Computed values

Calculations on ZnHg2SeTe2 [#44] with CAM-B3LYP yield a conventional cell volume (12 atoms) of 373.8 Å³. Calculations on intermetallic Pd5In [#155] with DFT (PBEsol) yield a unit-cell volume (hexagonal axes) of 275.0 Å³ and a number of atoms in the cell of 18.